First-principles data

Q: What does r²SCAN give for Hf5Fe4Ir (P4/mmm)?
A: The ⟨q_Bader⟩(Hf) is 1.36 e, the ⟨q_Bader⟩(Fe) is -1.27 e and the ⟨q_Bader⟩(Ir) is -1.75 e.

Task: estimate the r²SCAN result for hexagonal Cr4ZnC2P (P-6m2, #187).
Answer: ⟨q_Bader⟩(Cr) 1.11 e, ⟨q_Bader⟩(Zn) -0.39 e, ⟨q_Bader⟩(C) -1.57 e and ⟨q_Bader⟩(P) -0.91 e

Task: estimate the r²SCAN result for hexagonal Ti4AlC2Sb (P-6m2, #187).
Answer: ⟨q_Bader⟩(Ti) 1.47 e, ⟨q_Bader⟩(Al) -0.82 e, ⟨q_Bader⟩(C) -2.09 e and ⟨q_Bader⟩(Sb) -0.89 e

Task: estimate the r²SCAN result for CaSn(PO4)2 (C2/c).
Answer: ⟨q_Bader⟩(Ca) 1.70 e, ⟨q_Bader⟩(Sn) 2.72 e, ⟨q_Bader⟩(P) 3.88 e and ⟨q_Bader⟩(O) -1.52 e

Task: estimate the r²SCAN result for orthorhombic Ag2GeS3 (Imm2, #44).
Answer: ⟨q_Bader⟩(Ag) 0.45 e, ⟨q_Bader⟩(Ge) 1.37 e and ⟨q_Bader⟩(S) -0.76 e

Q: What does r²SCAN give for rhombohedral Ca4Zr3TaN8 (R-3m, #166)?
A: The ⟨q_Bader⟩(Ca) is 1.40 e, the ⟨q_Bader⟩(Zr) is 2.27 e, the ⟨q_Bader⟩(Ta) is 2.46 e and the ⟨q_Bader⟩(N) is -1.86 e.

Task: estimate the r²SCAN+U result for Y2Fe2O7 (Fd-3m).
Answer: ⟨q_Bader⟩(Y) 2.26 e, ⟨q_Bader⟩(Fe) 2.00 e and ⟨q_Bader⟩(O) -1.22 e

Task: estimate the r²SCAN result for VMn4Ru (C2).
Answer: ⟨q_Bader⟩(V) 0.91 e, ⟨q_Bader⟩(Mn) 0.00 e and ⟨q_Bader⟩(Ru) -0.92 e

Task: estimate the r²SCAN result for tetragonal SrRhC2 (P4_1, #76).
Answer: ⟨q_Bader⟩(Sr) 1.46 e, ⟨q_Bader⟩(Rh) -0.05 e and ⟨q_Bader⟩(C) -0.71 e

Q: What does r²SCAN give for monoclinic Ba3Ga2Ge4 (C2/m, #12)?
A: The ⟨q_Bader⟩(Ba) is 1.19 e, the ⟨q_Bader⟩(Ga) is -0.29 e and the ⟨q_Bader⟩(Ge) is -0.74 e.

Task: estimate the r²SCAN result for La3Ga2Ge2 (C2/m).
Answer: ⟨q_Bader⟩(La) 1.38 e, ⟨q_Bader⟩(Ga) -0.64 e and ⟨q_Bader⟩(Ge) -1.42 e

Task: estimate the r²SCAN result for Mg3IrPd2 (Cmmm).
Answer: ⟨q_Bader⟩(Mg) 1.60 e, ⟨q_Bader⟩(Ir) -2.04 e and ⟨q_Bader⟩(Pd) -1.37 e

Q: What does r²SCAN give for triclinic Hf6IrN (P-1, #2)?
A: The ⟨q_Bader⟩(Hf) is 0.80 e, the ⟨q_Bader⟩(Ir) is -2.83 e and the ⟨q_Bader⟩(N) is -1.98 e.

Q: What does r²SCAN give for monoclinic Ca3Er2UN6 (C2/m, #12)?
A: The ⟨q_Bader⟩(Ca) is 1.45 e, the ⟨q_Bader⟩(Er) is 1.93 e, the ⟨q_Bader⟩(U) is 2.45 e and the ⟨q_Bader⟩(N) is -1.78 e.

Task: estimate the r²SCAN+U result for LiV4O10 (P1).
Answer: ⟨q_Bader⟩(Li) 0.92 e, ⟨q_Bader⟩(V) 2.25 e and ⟨q_Bader⟩(O) -0.99 e

Task: estimate the r²SCAN result for tetragonal CaMg4Si3 (P4/mmm, #123).
Answer: ⟨q_Bader⟩(Ca) 1.42 e, ⟨q_Bader⟩(Mg) 1.54 e and ⟨q_Bader⟩(Si) -2.52 e